Computed values

Crystal	Symmetry	System	Theory	Result
WCrZr₁₀	P1̄	(001) in-plane biaxial strain of +1.6%	HSE06	electronic DOS in a window of about ±0.4 eV centered on the Fermi energy 0.995 states/eV per atom
C₁₆H₁₀ZnN₄O₂	P1̄	at 1 gigapascals	r²SCAN+D3(BJ)	volume per atom 9.2 A^3/atom